1. rock-salt RbF (Fm-3m): BLYP ω_max(Γ) with LO-TO splitting 247 cm-1, LO phonon frequency at Γ 247 cm-1 [observed: zone-centre LO phonon = 289 cm⁻¹ (rock salt)]
2. zinc cobaltite (ZnCo2O4) (Fd-3m): RPBE ω_max(Γ) with LO-TO splitting 654 cm-1